{"compound": "Ca2MgAg3", "space_group": "P-3m1", "method": "BEEF-vdW", "density of states within about 0.4 eV of the Fermi energy [states/eV per atom]": 0.525}
{"compound": "CaMn₂PN", "space_group": "Cmcm, orthorhombic", "method": "DFT (r2SCAN)", "formation energy relative to the convex hull [meV per atom]": 0.0, "cohesive energy per atom [eV per atom]": 4.31, "density ρ [g cm⁻³]": 4.46}